[DFT-PBE] PrMnCu10 (Cmmm): unit cell volume = 681.1 Å³, number of formula units Z = 4
[PET-MAD-S 1.6 (machine-learned potential)] Cu6Al (R-3m): unit cell volume (hexagonal axes, Z = 3) = 252.4 Å³
[DFT (LDA)] ordered Zr0.5Ti0.5S2 (P-4m2): unit cell volume = 110.6 Å³, number of atoms in the cell = 6
[r²SCAN+rVV10] Y2C electride: unit-cell volume (hexagonal axes) = 206.5 Å³, number of formula units Z = 3